Calculated properties

Within DFT (r2SCAN), trigonal Ca2F5OY (space group P3m1, no. 156) is found to have a cell volume of 119.2 Å³ and a number of formula units Z of 1.
Within DFT (r2SCAN), triclinic Al2MgO24Si10 (space group P1, no. 1) is found to have a unit-cell volume of 681.5 Å³, a number of atoms in the cell of 37 and a volume per atom of 18.42 Å³.
IrNi6Cu (space group Fmmm) was studied in DFT-PBEsol, where its unit cell volume (32 atoms) equals 352.6 Å³.
Within DFT (r2SCAN), CuGa2SbSe2 (space group I-4m2) is found to have a unit cell volume (Z = 2) of 290.6 Å³.
tetragonal Au2MoNi (space group P4mm, no. 99) was studied in DFT (r2SCAN), where its unit cell volume (Z = 1) equals 60.59 Å³ and its volume per atom equals 15.15 Å³.
monoclinic CuFO3S (space group C2/m, no. 12) was studied in DFT (r2SCAN), where its cell volume equals 346.6 Å³ and its number of formula units Z equals 4.
monoclinic AgH2NaO2 (space group C2, no. 5) was studied in MACE-MPA-0 (machine-learned potential) (remark: doubtful: it relaxed to a cell whose proportions differ from the given one's by over 8%), where its cell volume equals 155.2 Å³ and its number of atoms in the cell equals 12.
monoclinic C5NNb2Ta2V2 (space group Pm, no. 6) was studied in DFT-PBEsol, where its unit-cell volume equals 130.6 Å³, its number of atoms in the cell equals 12 and its volume per atom equals 10.89 Å³.
Within r2SCAN+rVV10, orthorhombic AuGaTe2 (space group Pna21, no. 33) is found to have a cell volume of 472.2 Å³, a number of atoms in the cell of 16 and a volume per atom of 29.51 Å³.
Within DFT (r2SCAN), tetragonal Al3IrNiPt (space group P4mm, no. 99) is found to have a unit-cell volume (Z = 1) of 79.21 Å³ and a volume per atom of 13.20 Å³.
monoclinic H12I8N4Pd (space group P21/m, no. 11) was studied in r2SCAN+rVV10, where its unit cell volume equals 985.0 Å³, its number of atoms in the cell equals 50 and its volume per atom equals 19.70 Å³.
Within MACE-MPA-0 (machine-learned potential), CoNiGe2 (space group Pmc21) is found to have a unit cell volume of 107.8 Å³ and a number of atoms in the cell of 8.
Within r2SCAN+rVV10, monoclinic Ba4Ga2O7 (space group P21/c, no. 14) is found to have a cell volume V (Z = 6) of 1335 Å³.
trigonal CN4Ru4Ta (space group P3m1, no. 156) was studied in DFT-PBEsol, where its unit cell volume equals 102.3 Å³ and its number of formula units Z equals 1.
tetragonal Nb2Ni (space group I4/mcm, no. 140) was studied in DFT-PBEsol, where its unit cell volume (12 atoms) equals 182.9 Å³ and its volume per atom equals 15.24 Å³.
MgZnSeS (space group P3m1) was studied in r2SCAN+rVV10, where its cell volume V equals 90.20 Å³ and its number of formula units Z equals 1.
orthorhombic ordered Si0.5Sn0.5 (space group Pmma, no. 51) was studied in PET-MAD-S 1.6 (machine-learned potential), where its unit cell volume equals 108.1 Å³ and its number of atoms in the cell equals 4.
Within DFT-PBEsol, orthorhombic Ag3Zn (space group Imm2, no. 44) is found to have a cell volume (Z = 2) of 127.7 Å³.
cubic Cu3PS4 (space group P-43m, no. 215) was studied in DFT (LDA), where its conventional cell volume (8 atoms) equals 131.1 Å³.
orthorhombic AlCdGaSc (space group Pmmm, no. 47) was studied in DFT-PBEsol, where its volume of the conventional unit cell equals 71.86 Å³, its number of formula units Z equals 1 and its volume per atom equals 17.97 Å³.
SnZn3S4 (space group P4/mmm) was studied in DFT-PBE, where its volume of the unit cell (Z = 1) equals 150.3 Å³.
SrGe2As2 (space group R-3m) was studied in DFT (LDA), where its unit cell volume (hexagonal axes, 15 atoms) equals 339.2 Å³.
Within hybrid DFT (HSE06), CaB4O7 (space group P21/c) is found to have a unit-cell volume (96 atoms) of 961.9 Å³.
Within DFT (r2SCAN), monoclinic CuO8Rh3Sr2 (space group Cm, no. 8) is found to have a volume of the conventional unit cell of 380.8 Å³, a number of formula units Z of 2 and a volume per atom of 13.60 Å³.
Sc2InGa2N5 (space group I4mm) was studied in DFT (r2SCAN), where its cell volume V (20 atoms) equals 219.6 Å³.
Within hybrid DFT (HSE06), monoclinic AgAuCs2P2Rb2 (space group C2, no. 5) is found to have a volume of the unit cell of 540.1 Å³ and a number of formula units Z of 2.
NbP (space group P-6m2) was studied in AM05, where its cell volume V equals 31.15 Å³ and its number of atoms in the cell equals 2.
Within DFT (r2SCAN), rock-salt InN (space group Fm-3m, no. 225) is found to have a volume of the conventional unit cell of 100.8 Å³ and a number of atoms in the cell of 8.
Within DFT (r2SCAN), tetragonal CuF6Rb2Zn (space group I4/mmm, no. 139) is found to have a volume of the conventional unit cell (20 atoms) of 283.0 Å³.
monoclinic Mo2SSe5W (space group Cm, no. 8) was studied in rev-vdW-DF2, where its unit cell volume equals 362.2 Å³ and its number of formula units Z equals 2.
orthorhombic CuS2 (space group Pnnm, no. 58) was studied in HISS, where its cell volume equals 98.77 Å³ and its number of atoms in the cell equals 6.
Within DFT (r2SCAN), Ca2VCo2Ge5 (space group Ibam) is found to have a unit cell volume (40 atoms) of 677.2 Å³.